DFT results

Crystal & Symmetry & Method & Result & lab value \\
\hline
CuPu$_2$Se$_4$Tl & Cmcm, #63 & r2SCAN+rVV10 & max. atomic-sphere spin moment m$_s$ 4.80 Bohr magnetons & - \\
F$_6$HgPdRb$_2$ & Fm-3m, #225 & r2SCAN meta-GGA & max. atomic-sphere spin moment m$_s$ 1.32 Bohr magnetons & - \\
LuO$_6$V$_2$ & P-1, #2 & r2SCAN+U & max. atomic-sphere spin moment m$_s$ 0.70 Bohr magnetons & - \\
Ti2VO6 & Pnnm & r2SCAN+U & max. atomic-sphere spin moment m$_s$ 0.75 Bohr magnetons; avg. spin splitting (VBM − 1 eV to VBM) 0.016 eV; average spin splitting within 1 eV above the conduction band minimum 0.014 eV; energy change from the most favourable altermagnetic order to the most favourable competing order 1.1 meV per magnetic atom & - \\
Al$_3$Cr & C2/m, #12 & r2SCAN meta-GGA & max. atomic-sphere spin moment m$_s$ 2.76 Bohr magnetons & - \\
GaGd$_3$O & Pm-3m, #221 & r2SCAN meta-GGA & max. atomic-sphere spin moment m$_s$ 7.01 Bohr magnetons & - \\
GeIn$_2$Ti$_6$ & P-62m, #189 & r2SCAN meta-GGA & max. atomic-sphere spin moment m$_s$ 1.17 Bohr magnetons & - \\
Y7S & Cmcm & r2SCAN meta-GGA & max. atomic-sphere spin moment m$_s$ 0.30 Bohr magnetons & - \\
Ga$_3$Mg$_2$Mn & Cmcm, #63 & r2SCAN meta-GGA & max. atomic-sphere spin moment m$_s$ 3.18 Bohr magnetons & - \\
NaO$_2$Ti & C2/m, #12 & r2SCAN+U & max. atomic-sphere spin moment m$_s$ 0.69 Bohr magnetons & - \\
Ge$_2$Te$_6$Tl$_3$U & C2/m, #12 & r2SCAN+rVV10 & max. atomic-sphere spin moment m$_s$ 1.77 Bohr magnetons & - \\
AgIrO$_4$ & P-1, #2 & r2SCAN meta-GGA & max. atomic-sphere spin moment m$_s$ 0.53 Bohr magnetons & - \\
Cl$_6$CrSnTl & P312, #149 & r2SCAN+U+rVV10 & max. atomic-sphere spin moment m$_s$ 2.73 Bohr magnetons & - \\
Li$_2$Na$_2$O$_4$Tc & C2/m, #12 & r2SCAN meta-GGA & max. atomic-sphere spin moment m$_s$ 1.70 Bohr magnetons & - \\
LaCoIn & C2/m & r2SCAN meta-GGA & max. atomic-sphere spin moment m$_s$ 0.82 Bohr magnetons & - \\
CmP$_5$ & P2$_1$/m, #11 & r2SCAN meta-GGA & max. atomic-sphere spin moment m$_s$ 6.81 Bohr magnetons & - \\
CoCrMo & Imma, #74 & r2SCAN meta-GGA & max. atomic-sphere spin moment m$_s$ 1.35 Bohr magnetons; avg. spin splitting (VBM − 1 eV to VBM) 0.114 eV; average spin splitting within 1 eV above the conduction band minimum 0.17 eV; maximum spin polarisation of the current 12 %; energy change from the most favourable altermagnetic order to the most favourable competing order 13 meV per magnetic atom & - \\
Ba2PdNbO6 & Fm-3m & r2SCAN meta-GGA & max. atomic-sphere spin moment m$_s$ 0.65 Bohr magnetons & - \\
Ce$_3$PbSe$_8$Tl$_3$ & R-3m, #166 & r2SCAN+rVV10 & max. atomic-sphere spin moment m$_s$ 0.60 Bohr magnetons & - \\
Mg$_6$MnO$_8$V & P4/mmm, #123 & r2SCAN+U & max. atomic-sphere spin moment m$_s$ 4.14 Bohr magnetons & - \\
MnOSe & Pnma, #62 & r2SCAN+rVV10 & max. atomic-sphere spin moment m$_s$ 2.70 Bohr magnetons; energy change from the most favourable altermagnetic order to the most favourable competing order -30 meV per magnetic atom & - \\
B$_6$GdNi$_{12}$ & R-3m, #166 & r2SCAN meta-GGA & max. atomic-sphere spin moment m$_s$ 7.05 Bohr magnetons & - \\
mackinawite (FeS) & - & r2SCAN+rVV10 & max. atomic-sphere spin moment m$_s$ 2.93 Bohr magnetons & FeS (hexagonal): ordered moment = 4 μB (for Fe, neutron diffraction) \\
Cr$_2$MgO$_6$ & C2/m, #12 & r2SCAN+U & max. atomic-sphere spin moment m$_s$ 0.82 Bohr magnetons & - \\